Calculated properties

Formula, Symmetry, Method, DOS at EF [per eV per atom]
Pt3AuB, R-3m, r2SCAN, 0.32
BaMo2(PO4)3, R-3c, r²SCAN+U, 0.16
BaPtCuGa, R3m, r2SCAN, 0.55
ZrTi2Te, Cmcm, r2SCAN, 0.59